At the r2SCAN meta-GGA level, SrLaPt8B2 (P6/mmm, #191) shows an unscreened intraband plasma energy of 3.82 eV, an unscreened plasma energy (minimum over polarisation directions) of 3.12 eV, a lowest bulk plasmon energy of 10.47 eV, a plasmonic quality factor −ε1/ε2 at 633 nm of 0.10, a percentage of solar radiation absorbed by an opaque slab of 42 % and a visible light transmission (VLT) through a 10 nm film of 26 %.